Simulation summary

crystal & space group & case & functional & result \\
\hline
CaBi2O4 & C2/c & (10-1) surface, ending in O over O and Ca2Bi2 & DFT (r2SCAN) & direction-averaged surface stress (tensile positive) 0.4 N/m \\
Pt$_5$Pd$_7$ & No. 8 & - & DFT (r2SCAN) & Pd 4d orbital occupancy per atom 9.2; occupied Pd 4d band center relative to the Fermi level -2.73 eV; Pt 5d orbital occupancy per atom 8.9; occupied Pt 5d band center relative to the Fermi level -3.18 eV \\